Formula, Space group, Case, Method, Static permittivity
Ag3F7Ti, R3m, uniaxially strained by -1% along [11-20], r2SCAN, 9.1